Computed values

At the PBEsol+SOC level, RhNi3 (space group Pm-3m) shows a net moment per formula unit of 2.50 μB. At the r2SCAN meta-GGA level, InNbWN4 (space group Cm) shows a net magnetic moment of 0.00 μB/formula unit. At the r²SCAN+rVV10 level, TcClF3 (space group P42/mnm) shows a total magnetic moment of 0.00 μB per formula unit. According to r²SCAN+D4, U2RhBi2 (space group Pn-3m) has a magnetic moment of 4.79 μB/formula unit. At the r²SCAN+rVV10 level, TlGeI3 (space group Pnma) shows a total spin moment of 0.00 μB/formula unit. At the r²SCAN+rVV10 level, LiScHfZrS6 (space group C2) shows a magnetic moment of 0.00 μB per formula unit. According to r2SCAN meta-GGA, ScMgHf14C8N8 (space group Pm) has a total spin moment per formula unit of 0.00 μB. At the rev-vdW-DF2 level, Y2Te7 (space group Cmcm) shows a total magnetic moment per formula unit of 0.00 μB. According to AM05, CoCu (space group P-6m2) has a net magnetic moment of 1.54 μB per formula unit. According to DFT (PBEsol), Pd4HgIn3 (space group P4/mmm) has a net magnetic moment of 0.00 μB per formula unit. At the HSE06 hybrid DFT level, CoNi3Pd2 (space group P3m1) (remark: another spin order may be lower) shows a total magnetic moment of 5.21 μB/formula unit. At the r2SCAN meta-GGA level, PdSi15C16 (space group Cm) shows a total magnetic moment per formula unit of 0.00 μB. At the r2SCAN meta-GGA level, V2InN (space group P63/mmc) shows a magnetic moment of 0.00 μB/formula unit. At the r2SCAN meta-GGA level, Li4ZnTi8V4N17 (space group I4/m) shows a magnetic moment of 0.00 μB/formula unit. According to r²SCAN+D4, LiNbBr6 (space group R-3) has a magnetic moment of 0.00 μB/formula unit. According to r2SCAN meta-GGA, Pd2Ag3Zn (space group P4/mmm) has a magnetic moment of 0.00 μB/formula unit.